First-principles data

1. P63/mmc Nd(0001) on Fm-3m NbN(100): r²SCAN+rVV10 interfacial work of separation 2.34 J m⁻², minimum atom–atom distance between film and substrate 2.45 Å, work function of Nd minus that of NbN 0.244 eV
2. monoclinic tantalum trisulfide (10-1) on orthorhombic V3B4(001): r²SCAN+rVV10 interfacial work of separation 2.32 J m⁻², minimum atom–atom distance between film and substrate 1.99 Å, work function of TaS3 minus that of V3B4 0.850 eV
3. orthorhombic scandium monosilicide (010) on rhombohedral copper aluminum oxide (01-12): r²SCAN+rVV10 (remark: this method failed a lab check: work of separation) interfacial work of separation 1.15 J m⁻²
4. rhombohedral RbLuO2(10-14) on rhombohedral RbDyO2(10-14): r²SCAN+rVV10 interfacial work of separation 1.57 J m⁻², minimum atom–atom distance between film and substrate 2.24 Å, potential step due to the interface dipole 0.198 eV
5. aluminum fluoride (11−20) (rhombohedral trifluoride structure)–lead(111) interface: r²SCAN+rVV10 (remark: this method failed a lab check: a work of adhesion's change between two substrates) interfacial work of separation 0.20 J m⁻², adhesion work (no more than twice the surface energy of the metal) 0.20 J m⁻², Young–Dupré contact angle 124 °
6. hexagonal cobalt(10-10) on orthorhombic SrSi6N8(010): r²SCAN+rVV10 (remark: this method failed a lab check: work of separation) interfacial work of separation 2.43 J m⁻²
7. β-Mo2N(001) on orthorhombic silicon diselenide (010): r²SCAN+rVV10 (remark: this method failed a lab check: work of separation) interfacial work of separation 1.59 J m⁻²
8. rhombohedral diyttrium carbide (0001) on fcc copper(100), lattice match 3: r²SCAN+rVV10 interfacial work of separation 2.83 J m⁻², minimum atom–atom distance between film and substrate 2.71 Å, work function of Y2C minus that of Cu -0.640 eV
9. fcc platinum(111) on cubic trivanadium silicide (100): r²SCAN+rVV10 interfacial work of separation 5.55 J m⁻², minimum atom–atom distance between film and substrate 2.36 Å, work function of Pt minus that of V3Si 2.10 eV
10. cubic strontium fluoride (110) on tetragonal calcium peroxide (001): r²SCAN+rVV10 interfacial work of separation 0.638 J m⁻², minimum atom–atom distance between film and substrate 2.31 Å, potential step due to the interface dipole -0.871 eV
11. hexagonal scandium monotelluride (10-10) on hexagonal terbium(10-10): r²SCAN+rVV10 interfacial work of separation 1.32 J m⁻², minimum atom–atom distance between film and substrate 3.03 Å, work function of ScTe minus that of Tb 0.247 eV
12. trigonal Cs2PtC2(10-10) on zinc-blende zinc telluride (100): r²SCAN+rVV10 interfacial work of separation 0.208 J m⁻², minimum atom–atom distance between film and substrate 3.68 Å, potential step due to the interface dipole -2.42 eV
13. R-3c AlF3(10-14) on R-3c RhF3(10-14): r²SCAN+rVV10 interfacial work of separation 2.84 J m⁻², minimum atom–atom distance between film and substrate 1.81 Å, potential step due to the interface dipole 1.23 eV
14. monoclinic molybdenum dioxide (10-1) on hexagonal magnesium telluride (10-10): r²SCAN+rVV10 (remark: this method failed a lab check: work of separation) interfacial work of separation 0.906 J m⁻²
15. B1 potassium iodide (100) on ferroelectric orthorhombic zirconia(100): r²SCAN+rVV10 interfacial work of separation 0.40 J m⁻², minimum atom–atom distance between film and substrate 2.89 Å, potential step due to the interface dipole -1.02 eV
16. tetragonal magnesium silicon arsenide (001) on tetragonal Cu2ZnSiTe4(001): r²SCAN+rVV10 interfacial work of separation 0.83 J m⁻², minimum atom–atom distance between film and substrate 2.31 Å, potential step due to the interface dipole 1.25 eV
17. anti-ThCr2Si2-type La2BiO2(101) on hexagonal zirconium(10-11), lattice match 2: r²SCAN+rVV10 interfacial work of separation 2.44 J m⁻², minimum atom–atom distance between film and substrate 2.07 Å, work function of La2BiO2 minus that of Zr -0.597 eV
18. cubic calcium fluoride (111) on rock-salt lithium fluoride (100): r²SCAN+rVV10 interfacial work of separation 0.35 J m⁻², minimum atom–atom distance between film and substrate 1.95 Å, potential step due to the interface dipole 0.17 eV
19. palmierite-type barium orthovanadate (01-12) on cubic germanium(110): r²SCAN+rVV10 interfacial work of separation 0.771 J m⁻², minimum atom–atom distance between film and substrate 2.00 Å, potential step due to the interface dipole -2.27 eV
20. Pbcn BiVO4(010) on P63mc AlN(11-20): r²SCAN+rVV10 interfacial work of separation 2.14 J m⁻², minimum atom–atom distance between film and substrate 1.79 Å, potential step due to the interface dipole 0.96 eV
21. F-43m GaSb(110) on P-1 Mg2V2O7(001): r²SCAN+rVV10 interfacial work of separation 0.20 J m⁻², minimum atom–atom distance between film and substrate 1.98 Å, potential step due to the interface dipole 0.01 eV
22. dimolybdenum carbide (111) (ζ-Fe2N structure)–silver(001) interface: r²SCAN+rVV10 interfacial work of separation 2.48 J m⁻², adhesion work (no more than twice the surface energy of the metal) 2.48 J m⁻², Young–Dupré contact angle 23 °, interfacial separation 1.36 Å
23. molybdenum mononitride (10−10) (δ-MoN structure)–nickel(001) interface: r²SCAN+rVV10 interfacial work of separation 3.33 J m⁻², adhesion work (no more than twice the surface energy of the metal) 3.33 J m⁻², Young–Dupré contact angle 81.8 °, interfacial separation 1.56 Å
24. cubic LaRh2(110) on silicon carbide (110) (F-43m): r²SCAN+rVV10 (remark: this method failed a lab check: work of separation) interfacial work of separation 3.51 J m⁻²
25. R-3m Cs2O(0001) on F-43m GaAs(110), fit 3: r²SCAN+rVV10 interfacial work of separation 0.322 J m⁻², minimum atom–atom distance between film and substrate 3.61 Å, potential step due to the interface dipole -2.25 eV
26. hexagonal aluminum diboride (0001) on rhombohedral zinc metatitanate (0001): r²SCAN+rVV10 (remark: this method failed a lab check: work of separation) interfacial work of separation 1.81 J m⁻²
27. dititanium nitride (101) (anti-rutile structure)–nickel monoaluminide (110) interface: r²SCAN+rVV10 interfacial work of separation 2.69 J m⁻², adhesion work (no more than twice the surface energy of the metal) 2.69 J m⁻², Young–Dupré contact angle 70 °, interfacial separation 2.15 Å
28. niobium carbide (110) (rock salt structure)–gold(111) interface: r²SCAN+rVV10 interfacial work of separation 2.98 J m⁻², adhesion work (no more than twice the surface energy of the metal) 2.45 J m⁻², Young–Dupré contact angle 0 °, interfacial separation 2.21 Å
29. Pnnm FeP2(101) on Pnma Sb2Se3(100): r²SCAN+rVV10 interfacial work of separation 0.76 J m⁻², minimum atom–atom distance between film and substrate 2.36 Å, potential step due to the interface dipole 0.45 eV
30. Fm-3m HfN(100) on I4/mmm Ca2ZnN2(001): r²SCAN+rVV10 (remark: this method failed a lab check: work of separation) interfacial work of separation 1.10 J m⁻²
31. fcc lead(100) on cubic strontium titanate (100): r²SCAN+rVV10 (remark: this method failed a lab check: work of separation) interfacial work of separation 0.551 J m⁻²
32. cubic boron arsenide (110) on orthorhombic Te2SO7(010): r²SCAN+rVV10 interfacial work of separation 0.259 J m⁻², minimum atom–atom distance between film and substrate 1.50 Å, potential step due to the interface dipole -0.525 eV